Simulation summary

DFT-PBEsol gives RuWN₂ (R3̄m) a unit-cell volume (hexagonal axes, Z = 3) of 117.0 Å³ and a volume per atom of 9.753 Å³. DFT-r2SCAN gives NiRh₄Al₃ (P4/mmm) a unit cell volume of 104.3 Å³ and a number of formula units Z of 1. DFT-PBE predicts that rock-salt SnTe (Fm-3m) has a unit cell volume (8 atoms) of 261.1 Å³. DFT-r2SCAN predicts that ZrV3Co2 (Fmm2) has a unit cell volume (24 atoms) of 331.4 Å³. DFT-PBEsol predicts that Cs2MgPbTe4 (I-42m) has a cell volume V of 611.2 Å³, a number of formula units Z of 2 and a volume per atom of 38.20 Å³. PET-OMAD-S (machine-learned potential) gives YAlInN₃ (P3m1) a unit cell volume of 70.16 Å³ and a number of atoms in the cell of 6. r²SCAN+D3(BJ) gives AsS (C2/c) a unit-cell volume of 798.2 Å³ and a number of formula units Z of 16. r²SCAN+SOC predicts that Sc₅Cu₄Al (P4/mmm) has a unit cell volume (Z = 1) of 174.6 Å³ and a volume per atom of 17.46 Å³. vdW-DF2 gives Sn₃Se₄Te₂ (P3̄m1) a cell volume (Z = 1) of 289.8 Å³. DFT-r2SCAN gives Mn6CoGe6 (P6/mmm) a cell volume (Z = 1) of 182.3 Å³. vdW-DF2 gives WGeSi (P4/mmm) a cell volume V (6 atoms) of 94.12 Å³. DFT-HSE06 gives Al2PSbO8 (Cmmm) a conventional cell volume (24 atoms) of 216.5 Å³.